DFT results

Q: What does r2SCAN give for NiRhCuSb in F-43m?
A: The energy above hull is 126 meV/atom, the cohesive energy is 4.27 eV/atom, the states at Fermi level is 0.60 per eV per atom, the unenhanced Sommerfeld coefficient is 5.64 mJ/(mol K²), the density is 10.32 g/cm³ and the formation energy with spin-orbit coupling is -0.131 eV/atom.

Q: What does r2SCAN+rVV10 give for BaMo3Te3 in P6_3/m, No. 176?
A: The isochoric heat capacity (50 K) is 65.8 J/(mol K), the isochoric heat capacity (100 K) is 122.5 J/(mol K), the isochoric heat capacity (200 K) is 157.5 J/(mol K), the isochoric heat capacity (298 K) is 166.6 J/(mol K), the isochoric heat capacity (600 K) is 172.2 J/(mol K) and the isochoric heat capacity (1000 K) is 173.6 J/(mol K).

Task: estimate the r2SCAN+U result for Cr3(P2O7)2 in P2_1/c, No. 14.
Answer: energy above hull 46 meV/atom, states at Fermi level 0.18 per eV per atom, unenhanced Sommerfeld coefficient 8.8 mJ/(mol K²) and density 3.36 g/cm³

Task: estimate the r2SCAN+rVV10 result for amorphous Ti50Al20Te30 oxide (remark: a learned potential made the glass).
Answer: vibrational entropy at 300 K 2.23 k_B per atom and zero-point energy 73.9 meV/atom

Q: What does r2SCAN+rVV10 give for Cs3Sn4Br12 in Im-3m, No. 229?
A: The energy above hull is 48 meV/atom, the cohesive energy is 3.01 eV/atom, the states at Fermi level is 0.13 per eV per atom, the unenhanced Sommerfeld coefficient is 5.7 mJ/(mol K²), the density is 4.13 g/cm³ and the formation energy with spin-orbit coupling is -1.214 eV/atom.

Task: estimate the r2SCAN result for MnCo4Sn6 in Cm, No. 8.
Answer: energy above hull 124 meV/atom, cohesive energy 3.71 eV/atom, states at Fermi level 0.43 per eV per atom, unenhanced Sommerfeld coefficient 11.2 mJ/(mol K²), density 8.31 g/cm³ and formation energy with spin-orbit coupling 0.078 eV/atom

Task: estimate the r2SCAN result for SrLa2In9 in P4/mmm, No. 123.
Answer: energy above hull 44 meV/atom, cohesive energy 3.12 eV/atom, states at Fermi level 0.55 per eV per atom, unenhanced Sommerfeld coefficient 15.5 mJ/(mol K²) and density 7.08 g/cm³

Q: What does r2SCAN give for Ca2Mg12Ga7 in P-3?
A: The energy above hull is 14 meV/atom, the cohesive energy is 2.35 eV/atom, the states at Fermi level is 0.34 per eV per atom, the unenhanced Sommerfeld coefficient is 17.0 mJ/(mol K²) and the density is 3.22 g/cm³.

Q: What does r2SCAN give for SrRh2(SeO3)4 in P2/m, No. 10?
A: The isochoric heat capacity (50 K) is 65 J/(mol K), the isochoric heat capacity (100 K) is 160 J/(mol K), the isochoric heat capacity (200 K) is 285 J/(mol K), the isochoric heat capacity (298 K) is 355 J/(mol K), the isochoric heat capacity (600 K) is 435 J/(mol K) and the isochoric heat capacity (1000 K) is 460 J/(mol K).

Q: What does PBEsol+DMFT give for ReNiSn in F-43m, No. 216 (on the lattice of MnNiSn)?
A: The electronic heat capacity coefficient γ is 17.292 mJ/(mol K²).

Q: What does r2SCAN give for CrRh5Pd2 in I4/mmm, No. 139?
A: The energy above hull is 28 meV/atom, the cohesive energy is 4.91 eV/atom, the states at Fermi level is 1.05 per eV per atom, the unenhanced Sommerfeld coefficient is 19.84 mJ/(mol K²) and the density is 11.63 g/cm³.

Q: What does r2SCAN give for FeB-type HfSi in Pnma?
A: The specific heat at 300 K is 0.217 J/(g K) and the electrons part of heat capacity is 0.4 J/(mol K).

In experiments on MnTh2N3 (Immm), the density is 10.796 g/cm³ (U2CrN3 type, X-ray density, X-ray diffraction).
Q: What does r2SCAN give for MnTh2N3 in Immm, No. 71?
A: The energy above hull is 0.0 meV/atom, the cohesive energy is 6.48 eV/atom, the states at Fermi level is 0.25 per eV per atom, the unenhanced Sommerfeld coefficient is 3.54 mJ/(mol K²), the density is 10.76 g/cm³ and the formation energy with spin-orbit coupling is -1.560 eV/atom.

Q: What does r2SCAN give for Nb10Ge6S in P-31m, No. 162?
A: The energy above hull is 2 meV/atom, the cohesive energy is 5.95 eV/atom, the states at Fermi level is 0.46 per eV per atom, the unenhanced Sommerfeld coefficient is 18.4 mJ/(mol K²) and the density is 8.30 g/cm³.

In the lab, Hf2InC (P63/mmc) shows a Sommerfeld coefficient of 3.4 mJ/(mol K²) (211 MAX phase, low-temperature heat capacity).
Q: What does r2SCAN with the coupling to phonons give for hafnium indium carbide MAX phase?
A: The Sommerfeld coefficient γ in r2SCAN is 2.61 mJ/(mol K²).

Task: estimate the r2SCAN result for Na2Zn(PO4)(OH) in P21/c.
Answer: isochoric heat capacity (50 K) 35 J/(mol K), isochoric heat capacity (100 K) 83 J/(mol K), isochoric heat capacity (200 K) 138 J/(mol K), isochoric heat capacity (298 K) 170 J/(mol K), isochoric heat capacity (600 K) 214 J/(mol K) and isochoric heat capacity (1000 K) 231 J/(mol K)

Q: What does r2SCAN give for La4In3Ga in Pmm2, No. 25?
A: The energy above hull is 30 meV/atom, the cohesive energy is 3.86 eV/atom, the states at Fermi level is 0.57 per eV per atom, the unenhanced Sommerfeld coefficient is 10.80 mJ/(mol K²) and the density is 6.29 g/cm³.

Measurements on BaAg2Sn2 (ThCr2Si2 type, I4/mmm) find a density of 7.47 g/cm³ (X-ray density, X-ray diffraction).
Task: estimate the r2SCAN result for BaAg2Sn2 in C2/m, No. 12.
Answer: energy above hull 0.0 meV/atom, cohesive energy 3.29 eV/atom, states at Fermi level 0.35 per eV per atom, unenhanced Sommerfeld coefficient 4.15 mJ/(mol K²), density 7.25 g/cm³ and formation energy with spin-orbit coupling -0.433 eV/atom

Task: estimate the r2SCAN result for VMn4Al3 in P4/mmm, No. 123.
Answer: energy above hull 50 meV/atom, cohesive energy 3.84 eV/atom, states at Fermi level 0.45 per eV per atom, unenhanced Sommerfeld coefficient 8.40 mJ/(mol K²) and density 5.20 g/cm³

Q: What does PBEsol+DMFT give for MoW2S4Se2 in P-3m1, No. 164?
A: The electronic heat capacity coefficient γ is 8.541 mJ/(mol K²).

Q: What does r2SCAN+rVV10 give for RbH2TeCl8 in P-1, No. 2?
A: The energy above hull is 51 meV/atom, the cohesive energy is 2.47 eV/atom, the states at Fermi level is 0.31 per eV per atom, the unenhanced Sommerfeld coefficient is 8.6 mJ/(mol K²), the density is 2.53 g/cm³ and the formation energy with spin-orbit coupling is -0.924 eV/atom.

Task: estimate the r2SCAN result for Ru3Sn7 in Im-3m, No. 229.
Answer: isochoric heat capacity (50 K) 92 J/(mol K), isochoric heat capacity (100 K) 181 J/(mol K), isochoric heat capacity (200 K) 228 J/(mol K), isochoric heat capacity (298 K) 240 J/(mol K), isochoric heat capacity (600 K) 247 J/(mol K) and isochoric heat capacity (1000 K) 249 J/(mol K)

Q: What does PBEsol+DMFT give for Co2Ni3Al3 in P4/mmm, No. 123?
A: The electronic heat capacity coefficient γ is 23.816 mJ/(mol K²).

Q: What does PBEsol+DMFT give for Ir3Co4 in Immm, No. 71 (at 6 GPa)?
A: The electronic heat capacity coefficient γ is 50.554 mJ/(mol K²).

Q: What does r2SCAN give for MgGa5 in Cm?
A: The energy above hull is 129 meV/atom, the cohesive energy is 2.60 eV/atom, the states at Fermi level is 0.35 per eV per atom, the unenhanced Sommerfeld coefficient is 4.98 mJ/(mol K²) and the density is 5.69 g/cm³.

Q: What does PBEsol+DMFT give for a Zr3FeAl3Si2(10-10) slab in P-62m, No. 189 (5.7 Å film)?
A: The electronic heat capacity coefficient γ is 17.631 mJ/(mol K²).

Q: What does r2SCAN give for V2WFe in P4/mmm?
A: The energy above hull is 54 meV/atom, the cohesive energy is 5.54 eV/atom, the states at Fermi level is 0.64 per eV per atom, the unenhanced Sommerfeld coefficient is 6.00 mJ/(mol K²), the density is 10.44 g/cm³ and the formation energy with spin-orbit coupling is -0.039 eV/atom.

Task: estimate the r2SCAN+rVV10 result for Cs3Np3SnSe8 in R-3m.
Answer: energy above hull 32 meV/atom, cohesive energy 4.33 eV/atom, states at Fermi level 0.31 per eV per atom, unenhanced Sommerfeld coefficient 11.1 mJ/(mol K²), density 5.90 g/cm³ and formation energy with spin-orbit coupling -1.490 eV/atom

Q: What does r2SCAN give for La4CuGa in P2_1/m, No. 11?
A: The energy above hull is 45 meV/atom, the cohesive energy is 4.01 eV/atom, the states at Fermi level is 0.89 per eV per atom, the unenhanced Sommerfeld coefficient is 12.60 mJ/(mol K²) and the density is 6.62 g/cm³.

Task: estimate the a learned potential, harmonic, at constant volume, without any electrons' part, on a structure that the potential relaxed and DFT didn't result for Cu2BeGeSe4 in I-42m, No. 121.
Answer: harmonic heat capacity at 298 K by a learned potential 180.8 J/(mol K)

Q: What does r2SCAN give for AuAl in Pnma, No. 62?
A: The vibrational entropy (50 K) is 12.4 J/(mol K), the vibrational entropy (100 K) is 29.6 J/(mol K), the vibrational entropy (200 K) is 56.2 J/(mol K), the vibrational entropy (298 K) is 74.2 J/(mol K), the vibrational entropy (600 K) is 107.8 J/(mol K) and the vibrational entropy (1000 K) is 133.0 J/(mol K).

Q: What does r2SCAN give for RhPtZn4Si2 in P-6m2?
A: The energy above hull is 32 meV/atom, the cohesive energy is 3.71 eV/atom, the states at Fermi level is 0.15 per eV per atom, the unenhanced Sommerfeld coefficient is 2.80 mJ/(mol K²), the density is 8.68 g/cm³ and the formation energy with spin-orbit coupling is -0.416 eV/atom.